formula; symmetry; theory; remark; result
Al2 C1 La2 Mn2; C2/m; MACE-MPA-0 (machine-learned potential); -; "unit cell volume 273.7 Å³; number of atoms in the cell 14"
C16H4F6P2O2; P-1; HSE06+D3(BJ); -; "volume of the unit cell (30 atoms) 363.8 Å³; volume per atom 12.13 Å³"
Ba1 Hf4 S8; R-3m; r2SCAN+rVV10; -; unit cell volume (hexagonal axes, Z = 3) 1013 Å³
ilmenite nickel titanate; -; DFT (PBE); -; unit cell volume (hexagonal axes, 30 atoms) 307.2 Å³
MnP-type NiSi; Pnma; PET-OMat-S (machine-learned potential); -; "cell volume 96.94 Å³; number of atoms in the cell 8; volume per atom 12.12 Å³"
C4 Hf1 Si2 Ti1; P3m1; vdW-DF-cx; -; "cell volume V 98.75 Å³; number of formula units Z 1; volume per atom 12.34 Å³"
Ge4 Sr5; Pnma; DFT (r2SCAN); -; "cell volume 1128 Å³; number of formula units Z 4; volume per atom 31.33 Å³"
C8 Co1 La6 Rh1; P-1; DFT (PBEsol); -; volume of the unit cell (Z = 1) 269.0 Å³
Bi1 O4 S2 Sc3; Amm2; MACE-MPA-0 (machine-learned potential); -; "volume of the conventional unit cell 301.6 Å³; number of formula units Z 2; volume per atom 15.08 Å³"
Ga1 Ni2 Sb1; Pmn21; MACE-MPA-0 (machine-learned potential); -; "cell volume V 124.4 Å³; number of atoms in the cell 8"
Fe4 Ni5; I4/m; EAM (force field); doubtful; "cell volume (Z = 2) 206.5 Å³; volume per atom 11.47 Å³"
Mg1 O3 Sb1; R-3; DFT (LDA); -; volume of the conventional unit cell (hexagonal axes, Z = 6) 370.2 Å³
Ag2 Al2 Sr1; P4/nmm; OFR2; -; volume of the unit cell (10 atoms) 214.6 Å³
Mg5 Pt1; P-62m; DFT (r2SCAN); -; cell volume (Z = 1) 113.3 Å³
BeCd3ZnTe5; R3m; DFT (r2SCAN); -; "cell volume (hexagonal axes, 30 atoms) 939.8 Å³; volume per atom 31.33 Å³"
Fe2 Ni1 Te2; Ibam; r2SCAN+rVV10; -; "unit cell volume 403.8 Å³; number of formula units Z 4; volume per atom 20.19 Å³"
As2 Ga1 In1; R-3m; CHGNet 0.3.0 (machine-learned potential); -; conventional cell volume (hexagonal axes, 12 atoms) 265.6 Å³
stannite Cu2CdGeSe4; I-42m; PET-MAD-S 1.6 (machine-learned potential); -; unit-cell volume (16 atoms) 370.5 Å³
Cl6 Mg1 Ti1; R-3; DFT (PBEsol); -; "volume of the unit cell (hexagonal axes) 526.8 Å³; number of atoms in the cell 24"
Au2 Co1 Mg3; P4/mmm; DFT (PBEsol); -; "conventional cell volume (Z = 1) 95.39 Å³; volume per atom 15.90 Å³"
Li1 Na2 Nb1 S4; P-42m; DFT (PBEsol); -; "unit cell volume 284.3 Å³; number of formula units Z 1"
Ag1 Y4; I4/mmm; SevenNet-l3i5 (machine-learned potential); -; "unit cell volume 294.8 Å³; number of atoms in the cell 10"
Ni2 Pt1; Immm; MEAM (force field); -; conventional cell volume (Z = 2) 73.72 Å³
Ga1 Sr8 Zn2; C2/m; DFT (r2SCAN); -; "unit cell volume 875.4 Å³; number of formula units Z 2; volume per atom 39.79 Å³"
Ca1 O9 Si4; C2/m; DFT (r2SCAN); -; conventional cell volume (Z = 4) 729.1 Å³
Au1 Cd1 Ti4; Pmmn; DFT (r2SCAN); doubtful: it relaxed to a cell whose proportions differ from the given one's by over 8%; "unit-cell volume (Z = 2) 210.3 Å³; volume per atom 17.53 Å³"
NbPd2Al; P63/mmc; PET-OMAD-S (machine-learned potential); -; unit cell volume (8 atoms) 126.8 Å³
Cu1 S2 Zn1; I-42d; DFT (r2SCAN); -; "unit cell volume 294.2 Å³; number of atoms in the cell 16"
lutetium carbodiimide (Lu2(CN2)3); C2/m; rev-vdW-DF2; -; unit cell volume (Z = 2) 336.6 Å³
Cl8 Ge2 In1 Tl1; P-1; r2SCAN+rVV10; -; "unit cell volume 326.3 Å³; number of atoms in the cell 12; volume per atom 27.19 Å³"
Ag1 Ga1 Ni1 Sr1; R3m; hybrid DFT (HSE06); -; unit-cell volume (hexagonal axes, 12 atoms) 264.6 Å³
Fe1 Ir4 Ru4; I4/mmm; DFT (r2SCAN); -; conventional cell volume (Z = 2) 246.8 Å³